Calculated properties

1. Y$_{2}$MoO$_{5}$ (#62): hybrid DFT (HSE06) theoretical E$_{g}$^dir 2.29 eV
2. KRhIO$_{6}$ (#149): hybrid DFT (HSE06) theoretical E$_{g}$^dir 1.88 eV
3. Al2Mo3O12 (Pbcn): hybrid DFT (HSE06) theoretical E$_{g}$^dir 5.48 eV, bandgap calculated with spin–orbit coupling (SOC) 5.42 eV, calculated density 3.39 g/cm^3, E$_{compound}$ − E$_{competing}$ phases -56 meV per atom
4. ZnGa$_{2}$SiAs$_{4}$ (#121): hybrid DFT (HSE06) theoretical E$_{g}$^dir 1.68 eV
5. ordered ZnTe$_{0.5}$S$_{0.5}$ (#122): hybrid DFT (HSE06) theoretical E$_{g}$^dir 2.58 eV, bandgap calculated with spin–orbit coupling (SOC) 2.44 eV; vs experimental value: ZnTe0.5S0.5 (alloy): band gap 2.36 eV
6. Ba6Ti4O13(O2) (P4/nmm): hybrid DFT (HSE06) theoretical E$_{g}$^dir 3.26 eV
7. BaCoO$_{2}$ (#5): hybrid DFT (HSE06) theoretical E$_{g}$^dir 2.19 eV, bandgap calculated with spin–orbit coupling (SOC) 2.18 eV
8. CaNb$_{2}$O$_{4}$ (#57): GW (G0W0 from r2SCAN) theoretical E$_{g}$^dir 2.38 eV, Z(VBM) 0.76, renormalisation factor Z at the conduction-band minimum 0.77, bandgap calculated with spin–orbit coupling (SOC) 2.09 eV, theoretical minimum direct band gap with spin-orbit coupling 2.35 eV